Computed values

Crystal & Symmetry & Functional & Result \\
\hline
monoclinic Nb$_{3}$Ni$_{2}$Si$_{3}$Ge & Cm & PBEsol & unit cell volume 252.2 Å³; number of formula units Z 2 \\
tetragonal SrPbRu$_{2}$O$_{6}$ & I4/mmm & r²SCAN & cell volume 491.2 Å³; number of atoms in the cell 40 \\
monoclinic Li$_{2}$CaY$_{3}$S$_{6}$ & C2/m & r2SCAN-L & cell volume 496.4 Å³; number of formula units Z 2; volume per atom 20.68 Å³ \\
triclinic Cu$_{2}$HgBr$_{2}$I$_{2}$ & P1 & r²SCAN & unit cell volume 216.0 Å³; number of atoms in the cell 7 \\
orthorhombic Ag$_{3}$Cu & Pmm2 & SOGGA & cell volume (Z = 1) 60.99 Å³; volume per atom 15.25 Å³ \\
tetragonal Ba$_{2}$Cu$_{2}$CdS$_{4}$ & P$\bar{4}$m2 & r²SCAN & unit-cell volume 201.1 Å³; number of atoms in the cell 9 \\
tetragonal Nb$_{2}$MoCu & P4/mmm & r²SCAN & unit cell volume (Z = 1) 63.50 Å³ \\
RbSbF6 & C2/m & PBE & unit-cell volume 430.1 Å³; number of formula units Z 2 \\
orthorhombic NiO$_{2}$F & C222$_{1}$ & HSE06 & cell volume V 155.5 Å³; number of formula units Z 4; volume per atom 9.718 Å³ \\
monoclinic Sc$_{6}$As$_{4}$TeS & C2/m & LDA & cell volume V 468.7 Å³; number of atoms in the cell 24; volume per atom 19.53 Å³ \\
rhombohedral Ti$_{6}$CSb & R$\bar{3}$ & r²SCAN & volume of the conventional unit cell (hexagonal axes) 389.8 Å³; number of formula units Z 3 \\
monoclinic ZnHPTeO$_{6}$ & P2$_{1}$ & r2SCAN+D4 & conventional cell volume (20 atoms) 230.2 Å³ \\
In4GaAlP6 & P3m1 & PET-OMAD-S+D3(BJ) (machine-learned potential) & cell volume V (Z = 1) 276.1 Å³ \\
Co3NiGeSi3 & Pm & revPBE & cell volume (8 atoms) 99.41 Å³ \\
rhombohedral NiMn & R$\bar{3}$m & SevenNet-l3i5 (machine-learned potential) & unit cell volume (hexagonal axes, Z = 3) 65.20 Å³ \\
cubic V$_{2}$CrFe & Fm$\bar{3}$m & BEEF-vdW & cell volume V 192.2 Å³; number of formula units Z 4; volume per atom 12.01 Å³ \\